Simulation summary

At the r2SCAN+rVV10 level, tetragonal Cd1 Mg1 Se2 (I-42d) (at 300 K) shows a median heat-carrier MFP of 120 nm, a thermal-conductivity-weighted median phonon group velocity of 1.9 km s⁻¹ and a τ_median of heat-conducting phonons of 54 ps.